GFN1-xTB (tight binding) predicts that orthorhombic ZrTi2VC4 [#47] has a unit cell volume of 79.24 Å³, a number of formula units Z of 1 and a volume per atom of 9.904 Å³.
r2SCAN+D3(BJ) gives zincblende magnesium telluride a unit cell volume (8 atoms) of 265.7 Å³ and a volume per atom of 33.21 Å³.
DFT-r2SCAN gives In2AlAs3 [P3m1] a unit cell volume (Z = 1) of 159.1 Å³ and a volume per atom of 26.52 Å³.
TM predicts that tetragonal Pt2Cu [#139] has a unit cell volume of 83.03 Å³ and a number of atoms in the cell of 6.
SG4 predicts that orthorhombic Ni2Al [#62] has a unit cell volume of 134.6 Å³, a number of atoms in the cell of 12 and a volume per atom of 11.22 Å³.
DFT-r2SCAN gives orthorhombic SnMgSSe [#25] a unit cell volume (Z = 1) of 95.37 Å³.
DFT-r2SCAN predicts that orthorhombic Zr6AgC4 [#63] has a unit cell volume (44 atoms) of 680.7 Å³ and a volume per atom of 15.47 Å³.
DFT-r2SCAN gives orthorhombic LiAl5O2N4 [#26] a unit cell volume of 246.5 Å³ and a number of atoms in the cell of 24.
DFT (LDA) gives tetragonal MgSe (magnesium selenide) [#119] a unit cell volume of 103.6 Å³, a number of formula units Z of 2 and a volume per atom of 25.91 Å³.
DFT-r2SCAN gives orthorhombic TaNbMo2C2N2 [#25] a unit cell volume of 84.80 Å³, a number of formula units Z of 1 and a volume per atom of 10.60 Å³.
DFT-r2SCAN gives triclinic Ba2CaReO6 [#2] a unit cell volume (10 atoms) of 146.8 Å³.
r2SCAN+U predicts that tetragonal Sr3Co2O4Cl2 [#139] has a unit cell volume (Z = 2) of 360.1 Å³ and a volume per atom of 16.37 Å³.
LAK predicts that NaK3Br4 [Cmmm] has a unit cell volume of 528.0 Å³, a number of formula units Z of 2 and a volume per atom of 33.00 Å³.
MACE-MPA-0 (machine-learned potential) gives LiMg2Ag3 [P-3m1] a unit cell volume (6 atoms) of 107.3 Å³.
DFT-r2SCAN predicts that trigonal MnPdTe2 [#164] has a unit cell volume of 90.40 Å³, a number of formula units Z of 1 and a volume per atom of 22.60 Å³.
SevenNet-0 (machine-learned potential) gives orthorhombic K4SiGeSb4 [#23] a unit cell volume of 764.7 Å³ and a number of formula units Z of 2.
vdW-DF-cx predicts that SrB4O7 [Pmn21] has a unit cell volume (Z = 2) of 201.4 Å³.
DFT-r2SCAN predicts that monoclinic BaNb2O6 (barium metaniobate) [#12] has a unit cell volume of 282.4 Å³ and a number of atoms in the cell of 18.
SOGGA gives In4PSb3 [I-42m] a unit cell volume of 507.3 Å³ and a number of formula units Z of 2.
DFT-r2SCAN predicts that BaAg3In [I4mm] has a unit cell volume (Z = 2) of 261.9 Å³.
DFT-PBEsol predicts that BeAl2Se4 [Fd-3m] has a unit cell volume (56 atoms) of 1080 Å³.
DFT-PBEsol predicts that hexagonal Zr2Mo3N5 [#187] has a unit cell volume of 106.9 Å³ and a number of formula units Z of 1.
BEEF-vdW predicts that orthorhombic IrCuAl2 [#67] has a unit cell volume (16 atoms) of 219.4 Å³.
DFT-PBE predicts that orthorhombic Ga2Al3AsSb4 [#44] has a unit cell volume of 576.1 Å³ and a number of formula units Z of 2.
DFT-r2SCAN predicts that monoclinic LiBeN [#14] has a unit cell volume (Z = 4) of 94.92 Å³.
PBE0 predicts that LiNbO3-type lithium metatantalate has a unit cell volume (hexagonal axes, Z = 6) of 315.3 Å³.
r2SCAN+rVV10 predicts that trigonal WMoS4 [#164] has a unit cell volume (12 atoms) of 219.4 Å³ and a volume per atom of 18.28 Å³.
DFT-PBEsol predicts that hexagonal Ho3Fe6Cu2Sn4 [#186] has a unit cell volume (30 atoms) of 506.1 Å³.
HSE06+D3 gives tetragonal Ag3CuS2 [#141] a unit cell volume of 816.5 Å³, a number of atoms in the cell of 48 and a volume per atom of 17.01 Å³.
MACE-MPA-0 (machine-learned potential) gives orthorhombic MnNF [#31] a unit cell volume of 70.68 Å³ and a number of atoms in the cell of 6.
MACE-MPA-0 (machine-learned potential) predicts that orthorhombic YHfNO2 [#51] has a unit cell volume (Z = 2) of 136.8 Å³ and a volume per atom of 13.68 Å³.
MACE-MPA-0 (machine-learned potential) predicts that orthorhombic Rh3Co13 [#35] has a unit cell volume (Z = 2) of 372.9 Å³.